DFT results

Task: estimate the r2SCAN+rVV10 with HSE06 band edges result for the magnesium self-interstitial (Mg(i)) in ordered MgTe0.25Se0.75 (space group R3m, #160) (in the growth that favours it most) (remark: further charges may be stable).
Answer: defect formation energy with EF halfway between the VBM and CBM 0.68 eV